compound	space group	theory	remark	result
NiMg2P2	P63/mmc	r2SCAN+rVV10	-	conventional cell volume (Z = 2) 154.1 Å³
Ag2CoSc5	Pbam	r2SCAN	-	conventional cell volume 320.2 Å³; number of formula units Z 2
Bi2SnCaO8	Immm	PBEsol	-	conventional cell volume 669.1 Å³; number of formula units Z 4
BiCu3Te4	P-43m	r2SCAN	-	conventional cell volume 229.2 Å³; number of formula units Z 1
WMoInCsO8	P3m1	CHGNet 0.3.0 (machine-learned potential)	-	conventional cell volume (12 atoms) 264.2 Å³; volume per atom 22.02 Å³
AuAg2MnS4	I-42m	HSE06	-	conventional cell volume (16 atoms) 355.6 Å³
In2AgCdSr2	Cm	PBEsol	-	conventional cell volume (12 atoms) 327.6 Å³
PmOI	P4/nmm	r2SCAN+rVV10	-	conventional cell volume (6 atoms) 149.9 Å³
FeRuBi2O6	C2/m	PBEsol	-	conventional cell volume (20 atoms) 243.1 Å³
SrBa5O6	C2/m	r2SCAN+rVV10	-	conventional cell volume 487.4 Å³; number of formula units Z 2
PbSiS4	I-4	PET-OMat-S (machine-learned potential)	doubtful: it relaxed to a cell whose proportions differ from the given one's by over 8%	conventional cell volume 346.6 Å³; number of atoms in the cell 12
Bi2NiMn6	P-62m	LDA	doubtful: it relaxed to a cell whose proportions differ from the given one's by over 8%	conventional cell volume 136.0 Å³; number of formula units Z 1; volume per atom 15.11 Å³
SeI2	P4/mmm	r2SCAN+rVV10	-	conventional cell volume (Z = 1) 102.9 Å³
SnSbO2I	I4mm	r2SCAN	-	conventional cell volume (10 atoms) 211.0 Å³
ScYSi	P4/nmm	vdW-DF-cx	-	conventional cell volume 133.3 Å³; number of atoms in the cell 6; volume per atom 22.21 Å³
SrPbSeO6	P312	r2SCAN	-	conventional cell volume (9 atoms) 129.0 Å³; volume per atom 14.33 Å³
RbYS2	R-3m	PET-MAD-S 1.6 (machine-learned potential)	-	conventional cell volume (hexagonal axes) 329.3 Å³; number of atoms in the cell 12
MgLa2FeO6	C2/m	r2SCAN	-	conventional cell volume 229.6 Å³; number of atoms in the cell 20
Ru3Ta	Pm-3m	GAM	-	conventional cell volume (Z = 1) 58.84 Å³
Cr3Lu2O12	Pbcn	r2SCAN	-	conventional cell volume (68 atoms) 1207 Å³
PdCu	R-3m	r2SCAN	-	conventional cell volume (hexagonal axes, 6 atoms) 79.36 Å³; volume per atom 13.23 Å³
Ga3CrTi4	I4/mcm	r2SCAN	-	conventional cell volume (32 atoms) 506.2 Å³
Sn3Ga	Cmcm	r2SCAN	-	conventional cell volume (Z = 4) 424.3 Å³
OsPuB4	Cmmm	PET-OMat-S (machine-learned potential)	not the ground state	conventional cell volume (Z = 4) 247.1 Å³; volume per atom 10.29 Å³